DFT results

| compound | space group | theory | remark | lowest plasmon excitation energy (polarization-averaged or polarized along the best-conducting direction) [eV] |
|---|---|---|---|---|
| UFe₂Si₂ | I4/mmm, no. 139 | r2SCAN, for the best-conducting or the mean polarisation | above a zero of ε1 at 1.51 eV that is too damped to count | 17.11 |
| Li₂Ni₂Si | R-3m, no. 166 | r2SCAN, for the best-conducting or the mean polarisation | above a zero of ε1 at 4.36 eV that is too damped to count | 16.94 |
| FeCo₂ | P4/mmm, no. 123 | r2SCAN, for the best-conducting or the mean polarisation | above a zero of ε1 at 2.17 eV that is too damped to count | 15.75 |